First-principles data

Sc6TeSe2S3 (#12) by r²SCAN => E_above_hull 60 meV atom⁻¹, cohesive energy of the solid 5.23 eV per atom, density of states at the Fermi energy 0.47 per eV per atom, bare electronic specific heat coefficient γ 13.2 mJ/(mol K²), mass density 4.55 g/cm^3, formation energy E_f calculated with spin–orbit coupling (SOC) -1.869 eV per atom
Mg2Ag7InSb2 (#65) by r²SCAN => E_above_hull 101 meV atom⁻¹, cohesive energy of the solid 2.66 eV per atom, density of states at the Fermi energy 0.20 per eV per atom, bare electronic specific heat coefficient γ 5.6 mJ/(mol K²), mass density 8.07 g/cm^3, formation energy E_f calculated with spin–orbit coupling (SOC) -0.077 eV per atom
YPO (#62) by r²SCAN => E_above_hull 90 meV atom⁻¹, cohesive energy of the solid 5.95 eV per atom, density of states at the Fermi energy 0.002 per eV per atom, bare electronic specific heat coefficient γ 0.012 mJ/(mol K²), mass density 5.18 g/cm^3
Ba8La4Cu12O27 (#12) by r²SCAN => E_above_hull 5 meV atom⁻¹, cohesive energy of the solid 5.09 eV per atom, density of states at the Fermi energy 0.20 per eV per atom, bare electronic specific heat coefficient γ 24.0 mJ/(mol K²), mass density 6.54 g/cm^3
BaAgSn2S6 (C2/c) by r2SCAN+rVV10 => E_above_hull 105 meV atom⁻¹, cohesive energy of the solid 3.85 eV per atom, density of states at the Fermi energy 0.32 per eV per atom, bare electronic specific heat coefficient γ 7.5 mJ/(mol K²), mass density 4.34 g/cm^3, formation energy E_f calculated with spin–orbit coupling (SOC) -0.765 eV per atom
ScIrSn (#189) by r²SCAN => E_above_hull 0.0 meV atom⁻¹, cohesive energy of the solid 5.66 eV per atom, density of states at the Fermi energy 0.45 per eV per atom, bare electronic specific heat coefficient γ 3.15 mJ/(mol K²), mass density 10.47 g/cm^3, formation energy E_f calculated with spin–orbit coupling (SOC) -0.847 eV per atom
Zr3Pd2Zn4 (#66) by r²SCAN => E_above_hull 41 meV atom⁻¹, cohesive energy of the solid 3.95 eV per atom, density of states at the Fermi energy 0.49 per eV per atom, bare electronic specific heat coefficient γ 10.35 mJ/(mol K²), mass density 8.29 g/cm^3
Zr3Mn2Rh (#123) by r²SCAN => E_above_hull 88 meV atom⁻¹, cohesive energy of the solid 5.12 eV per atom, density of states at the Fermi energy 0.88 per eV per atom, bare electronic specific heat coefficient γ 12.42 mJ/(mol K²), mass density 7.35 g/cm^3